First-principles data

HSE06 + spin-orbit coupling run on Zr2Y2O7 (Fd-3m), conduction-band electrons finished: Seebeck coefficient at 900 K (doping 1e+18 per cm³) = -600 μV/K, Seebeck coefficient at 900 K (doping 1e+19 per cm³) = -403 μV/K, Seebeck coefficient at 900 K (doping 1e+20 per cm³) = -214 μV/K, Seebeck coefficient at 900 K (doping 1e+21 per cm³) = -68 μV/K
r²SCAN + spin-orbit coupling run on Li2O2 (P-62m), hole-type charge carriers finished: Seebeck coefficient at 900 K (doping 1e+18 per cm³) = 818 μV/K, Seebeck coefficient at 900 K (doping 1e+19 per cm³) = 620 μV/K, Seebeck coefficient at 900 K (doping 1e+20 per cm³) = 422 μV/K, Seebeck coefficient at 900 K (doping 1e+21 per cm³) = 231 μV/K
r²SCAN + spin-orbit coupling run on CaH4P2O8 (P-1), hole-type charge carriers (remark: The holes are so heavy that they may hop rather than move in bands, which the calculation assumes) finished: Seebeck coefficient at 900 K (doping 1e+18 per cm³) = 852 μV/K, Seebeck coefficient at 900 K (doping 1e+19 per cm³) = 654 μV/K, Seebeck coefficient at 900 K (doping 1e+20 per cm³) = 455 μV/K, Seebeck coefficient at 900 K (doping 1e+21 per cm³) = 257 μV/K
HSE06 + spin-orbit coupling run on V2Ca2O7 (P-1), conduction-band electrons (remark: The electrons are so heavy that they may hop rather than move in bands, which the calculation assumes) finished: Seebeck coefficient at 900 K (doping 1e+18 per cm³) = -890 μV/K, Seebeck coefficient at 900 K (doping 1e+19 per cm³) = -692 μV/K, Seebeck coefficient at 900 K (doping 1e+20 per cm³) = -493 μV/K, Seebeck coefficient at 900 K (doping 1e+21 per cm³) = -294 μV/K
r²SCAN + spin-orbit coupling run on BaSi2O2N2 (Pbcn), electrons finished: Seebeck coefficient at 900 K (doping 1e+18 per cm³) = -628 μV/K, Seebeck coefficient at 900 K (doping 1e+19 per cm³) = -430 μV/K, Seebeck coefficient at 900 K (doping 1e+20 per cm³) = -232 μV/K, Seebeck coefficient at 900 K (doping 1e+21 per cm³) = -56 μV/K
hybrid DFT (HSE06) run on AlSmGe (I41md), conduction-band electrons finished: Seebeck coefficient at 900 K (doping 1e+18 per cm³) = 8 μV/K, Seebeck coefficient at 900 K (doping 1e+19 per cm³) = 6 μV/K, Seebeck coefficient at 900 K (doping 1e+20 per cm³) = -22 μV/K, Seebeck coefficient at 900 K (doping 1e+21 per cm³) = -105 μV/K
HSE06 + spin-orbit coupling run on C-type La2O3, hole-type charge carriers finished: Seebeck coefficient at 900 K (doping 1e+18 per cm³) = 811 μV/K, Seebeck coefficient at 900 K (doping 1e+19 per cm³) = 613 μV/K, Seebeck coefficient at 900 K (doping 1e+20 per cm³) = 416 μV/K, Seebeck coefficient at 900 K (doping 1e+21 per cm³) = 225 μV/K
HSE06 + spin-orbit coupling run on α-RuP4 (P21/c), conduction-band electrons finished: Seebeck coefficient at 900 K (doping 1e+18 per cm³) = -768 μV/K, Seebeck coefficient at 900 K (doping 1e+19 per cm³) = -573 μV/K, Seebeck coefficient at 900 K (doping 1e+20 per cm³) = -376 μV/K, Seebeck coefficient at 900 K (doping 1e+21 per cm³) = -184 μV/K
r²SCAN + spin-orbit coupling run on Sn3O4 (Pbam), holes (remark: The undoped crystal's own electrons and holes change the coefficient by 10 μV/K or more up to 10¹⁸ per cm³ at 900 K, and the second set's often at heavier doping and lower temperature too. Those values hang on the gap, and on giving electrons and holes the same relaxation time. r2SCAN usually makes a gap too narrow. HSE06 gives these bands a gap of 1.77 eV) finished: Seebeck coefficient at 900 K (doping 1e+18 per cm³) = 672 μV/K, Seebeck coefficient at 900 K (doping 1e+19 per cm³) = 486 μV/K, Seebeck coefficient at 900 K (doping 1e+20 per cm³) = 290 μV/K, Seebeck coefficient at 900 K (doping 1e+21 per cm³) = 108 μV/K
HSE06 + spin-orbit coupling run on GaReSi (P4/nmm), conduction-band electrons finished: Seebeck coefficient at 900 K (doping 1e+18 per cm³) = -61 μV/K, Seebeck coefficient at 900 K (doping 1e+19 per cm³) = -419 μV/K, Seebeck coefficient at 900 K (doping 1e+20 per cm³) = -301 μV/K, Seebeck coefficient at 900 K (doping 1e+21 per cm³) = -130 μV/K
HSE06 + spin-orbit coupling run on NbCaO2N (Pmc21), hole-type charge carriers finished: Seebeck coefficient at 900 K (doping 1e+18 per cm³) = 743 μV/K, Seebeck coefficient at 900 K (doping 1e+19 per cm³) = 544 μV/K, Seebeck coefficient at 900 K (doping 1e+20 per cm³) = 347 μV/K, Seebeck coefficient at 900 K (doping 1e+21 per cm³) = 158 μV/K
HSE06 + spin-orbit coupling run on InAgBaF6 (P312), conduction-band electrons finished: Seebeck coefficient at 900 K (doping 1e+18 per cm³) = -566 μV/K, Seebeck coefficient at 900 K (doping 1e+19 per cm³) = -369 μV/K, Seebeck coefficient at 900 K (doping 1e+20 per cm³) = -182 μV/K